DFT results

When RuKO3 in P2_1/m, monoclinic is calculated with r2SCAN (remark: another spin order may be lower), the net moment per formula unit is 1.0 μB.
When Ca12RhCu11As12 in P-62m is calculated with HSE06, the total magnetic moment is 0.00 μB per formula unit.
When Mn2Rh3Sb in P-3m1 is calculated with vdW-DF-C09, the magnetic moment is 9.26 μB/formula unit.
When Au7La2Sb3 in P321, trigonal is calculated with PBE, the M_tot is 0.00 μB per formula unit.
We ran r2SCAN on Ca2K2Si2O7 in P6_3/mcm, hexagonal and found that its net magnetic moment is 0.00 μB/formula unit.
When MnGe23O48 in C2 is calculated with r2SCANh (remark: the magnetic order is undecided), the total spin moment per formula unit is 3.00 μB.
We ran r2SCAN0 on In2Eu3P4 in Pnnm, orthorhombic and found that its magnetic moment per formula unit is 21.00 μB.
We ran r2SCAN+rVV10 on Na2Sn2O3 in I213 and found that its net moment is 0.00 μB/formula unit.
We ran rev-vdW-DF2 on TlOH·H2O in P2_1/c, monoclinic and found that its M_tot is 0.00 μB per formula unit.
When Al2Sr3O6 in I4/mmm, tetragonal is calculated with r2SCAN, the total magnetic moment per formula unit is 0.00 μB.
We ran r2SCAN on SnVW2S8 in Imm2, orthorhombic (remark: another spin order may be lower) and found that its total spin moment per formula unit is 1.26 μB.
We ran r2SCAN+rVV10 on SnBeAsP in Cc, monoclinic and found that its magnetic moment is 0.00 μB per formula unit.
When MoTaV2O8 in Cmmm, orthorhombic is calculated with LDA (remark: another spin order may be lower), the magnetic moment is 4.05 μB/formula unit.
We ran r2SCAN+rVV10 on SiAs2Se5 in C2/m, monoclinic and found that its total spin moment is 0.00 μB per formula unit.
When TaVO4 in Cmmm, orthorhombic is calculated with PBEsol (remark: other calculations of this phase find no net moment), the magnetic moment is 1.99 μB per formula unit.
When CuAuCo in P3m1, trigonal is calculated with WC (remark: another spin order may be lower), the total spin moment per formula unit is 1.70 μB.
We ran r2SCAN+D4 on Hg3Ra5Sb in I4/mmm, tetragonal and found that its total magnetic moment per formula unit is 0.00 μB.
When Cr2GeC in Cmcm is calculated with r2SCAN, the net magnetic moment is 0.00 μB/formula unit.
When Rb2I6BrCl in P1 is calculated with r2SCAN+rVV10, the magnetic moment per formula unit is 0.00 μB.
We ran r2SCAN on Li2C2 in Immm, orthorhombic and found that its M_tot is 0.00 μB per formula unit.
When BaInSn in P63/mmc is calculated with r2SCAN, the total magnetization per formula unit is 0.00 μB.
When FeLu2C4 in Ibam, orthorhombic is calculated with r2SCAN, the net moment is 0.00 μB/formula unit.
We ran r2SCAN on MnZn35O36 in P3m1, trigonal (remark: the magnetic order is undecided) and found that its magnetic moment per formula unit is 5.00 μB.
We ran r2SCAN on Zn4CoMn in Immm, orthorhombic (remark: another spin order may be lower) and found that its total magnetic moment is 5.02 μB/formula unit.
We ran HSE06 on Fe5Ge2 in Ibam, orthorhombic (remark: another spin order may be lower) and found that its magnetic moment is 13.58 μB per formula unit.
When Cu2O5Se in C2/m, monoclinic is calculated with r2SCAN, the magnetic moment is 0.00 μB per formula unit.
When Nb4GaC3 in P63/mmc is calculated with r2SCAN, the net magnetic moment is 0.00 μB/formula unit.
When Ge2O3H3F in P31m, trigonal is calculated with r2SCAN, the total spin moment is 0.00 μB per formula unit.
When P4O10 in R3c, rhombohedral is calculated with r2SCAN, the magnetic moment per formula unit is 0.00 μB.
When Rb4Cr5O12 in P1 is calculated with PBE+U (remark: another spin order may be lower), the total magnetization per formula unit is 10.00 μB.
We ran r2SCAN+U+rVV10 on CuAg5Cl8 in I-4, tetragonal and found that its total magnetic moment per formula unit is 1.7 μB.
We ran r2SCAN on Mn5Nb2Ti3 in R-3m, rhombohedral and found that its total magnetic moment is 3.39 μB/formula unit.